Computed values

nickel gallium telluride NiGaTe₂ (I4̄2d)
functional: r²SCAN+rVV10
unsigned on-site spin magnetic moment (Ni, w/ SOC): 0.40 μ_B
total spin magnetization with SOC: 0.53 μB per formula unit

cesium terbium zinc selenide CsTbZnSe₃ (Cmcm), F-for-Se substitution (F_Se), frac. coords [0, 0.38, 0.56], Wyckoff symbol 8f
functional: HSE
remark: 4f levels left out
(+/-) charge transition level above the VBM: 2.23 eV
(+/-) charge transition level below the CBM: 0.76 eV